First-principles data

Zr3Pd4As4 (zirconium palladium arsenide) (space group P-43m, No. 215)
functional: r2SCAN
electronic permittivity: 17.98

Ag2GaBSe4 (space group I-4, No. 82)
functional: r2SCAN
electronic permittivity: 7.97

Ba3AsN (space group P63/mmc, No. 194)
functional: r2SCAN
electronic permittivity: 8.97

ScMoO4 (space group C2/m)
functional: r2SCAN
electronic permittivity: 6.49

MgTaO(PO4)F2 (space group Cmce, No. 64)
functional: r2SCAN
electronic permittivity: 2.97
lowest optical vibration at Γ: 34 cm⁻¹
highest vibration at Γ, with the longitudinal shift: 1170 cm⁻¹
lowest polar vibration: 46 cm⁻¹
static birefringence: 3.95

TlTaBr5Cl3 (space group P1, No. 1)
functional: r2SCAN
electronic permittivity: 4.51

Li2AuAlAs2 (lithium gold aluminum arsenide) (space group Ibam, No. 72)
functional: r2SCAN
electronic permittivity: 12.94

Rb2Mo3O10 (rubidium molybdenum oxide) (space group Pnma, No. 62)
functional: r2SCAN
electronic permittivity: 3.51
lowest optical vibration at Γ: -29 cm⁻¹
highest vibration at Γ, with the longitudinal shift: 992 cm⁻¹

NaAlF4 (sodium aluminum fluoride) (space group R-3m, No. 166)
functional: r2SCAN
electronic permittivity: 1.73
lowest optical vibration: 23 cm⁻¹
highest vibration at Γ, with the longitudinal shift: 792 cm⁻¹

NaSbTe2 (space group P63/mmc)
functional: r2SCAN
electronic permittivity: 13.58
lowest optical vibration at Γ: 18 cm⁻¹
highest vibration at Γ, with the longitudinal shift: 173 cm⁻¹

Pb2SeBr2 (space group Pnma, No. 62)
functional: r2SCAN
electronic permittivity: 7.71

NaLiCrO4 (space group Imma)
functional: r2SCAN
electronic permittivity: 3.18
lowest optical vibration: 55 cm⁻¹
highest vibration at Γ, with the longitudinal shift: 995 cm⁻¹
frequency of Li in step with its own copies: 263 cm⁻¹